Computed values

formula	space group	case	method	remark	electronic heat capacity coefficient γ [mJ/(mol K²)]
Ni2Co3Pd2	C2/m	-	PBEsol+DMFT	-	227.92
Sn3VSe3Te5	P3m1, no. 156	-	PBEsol+DMFT	-	47.27
FeAsS4	C2/m	-	PBEsol+DMFT	not the ground state	38.772
CsCl-type nickel monoaluminide (NiAl)	-	-	PBEsol+DMFT	-	1.980
Ba2IrRhSb2F2	P-4m2, no. 115	-	PBEsol+DMFT	-	11.200
Ru2NiAl3	P4/mmm, no. 123	under uniaxial strain of -1.6% in the [001] direction	PBEsol+DMFT	-	8.208
Co4AgRu5	P4/mmm	-	PBEsol+DMFT	-	58.92
Ta4Co7Ag	R-3m, no. 166	under uniaxial strain of -2% in the [1-100] direction	PBEsol+DMFT	-	49.74